{"compound": "trigonal Li2ZrF6(10-10)/tetragonal SnO2(100) interface, fit 2", "method": "r2SCAN+rVV10 with HSE06 band edges", "VBO (Li2ZrF6 relative to SnO2) [eV]": -2.84, "CBO (Li2ZrF6 relative to SnO2) [eV]": 3.29}
{"compound": "cubic AlAs(110)/tetragonal Rb2HgO2(001) interface, fit 2", "method": "r2SCAN+rVV10 with HSE06 band edges", "VBO (AlAs relative to Rb2HgO2) [eV]": -0.786, "CBO (AlAs relative to Rb2HgO2) [eV]": -2.20}
{"compound": "B1 MgO(100)/cubic ScN(100) interface", "method": "r2SCAN+rVV10 with HSE06 band edges", "VBO (MgO relative to ScN) [eV]": -2.27, "CBO (MgO relative to ScN) [eV]": 3.50}
{"compound": "sodalite-type Ca4Al6O13(100)/rhombohedral Ca2PI(10-14) interface", "method": "r2SCAN+rVV10 with HSE06 band edges", "VBO (Ca4Al6O13 relative to Ca2PI) [eV]": -3.94, "CBO (Ca4Al6O13 relative to Ca2PI) [eV]": -0.67}
{"compound": "rhombohedral MgCN2(01-12)/orthorhombic Ca2SiO4(100) interface", "method": "r2SCAN+rVV10 with HSE06 band edges", "VBO (MgCN2 relative to Ca2SiO4) [eV]": 1.60, "CBO (MgCN2 relative to Ca2SiO4) [eV]": 0.700}
{"compound": "rhombohedral Al4C3(0001)/hexagonal BN(0001) interface", "method": "r2SCAN+rVV10 with HSE06 band edges", "VBO (Al4C3 relative to BN) [eV]": 2.40, "CBO (Al4C3 relative to BN) [eV]": -0.976}
{"compound": "tetragonal ZnSnAs2(100)/cubic CdS(100) interface, fit 2", "method": "r2SCAN+rVV10 with HSE06 band edges", "remark": "not checked against measurements", "VBO (ZnSnAs2 relative to CdS) [eV]": 1.19, "CBO (ZnSnAs2 relative to CdS) [eV]": -0.27}
{"compound": "scheelite HfGeO4(001)/cubic SrS(100) interface", "method": "r2SCAN+rVV10 with HSE06 band edges", "VBO (HfGeO4 relative to SrS) [eV]": -2.98, "CBO (HfGeO4 relative to SrS) [eV]": -0.15}
{"compound": "ilmenite-type CaSnO3(01-12)/tetragonal LaOF(001) interface", "method": "r2SCAN+rVV10 with HSE06 band edges", "VBO (CaSnO3 relative to LaOF) [eV]": -1.02, "CBO (CaSnO3 relative to LaOF) [eV]": -2.61}
{"compound": "trigonal InSiTe3(0001)/zircon-type YVO4(100) interface", "method": "r2SCAN+rVV10 with HSE06 band edges", "VBO (InSiTe3 relative to YVO4) [eV]": 3.07, "CBO (InSiTe3 relative to YVO4) [eV]": -0.51}
{"compound": "F-43m ZnTe(100) on Pnma CuSbS2(001)", "method": "r2SCAN+rVV10 with HSE06 band edges", "VBO (ZnTe relative to CuSbS2) [eV]": 0.581, "CBO (ZnTe relative to CuSbS2) [eV]": 0.976}
{"compound": "cubic KCl(100)/rhombohedral AlF3(01-12) interface", "method": "r2SCAN+rVV10 with HSE06 band edges", "VBO (KCl relative to AlF3) [eV]": 4.58, "CBO (KCl relative to AlF3) [eV]": 0.426}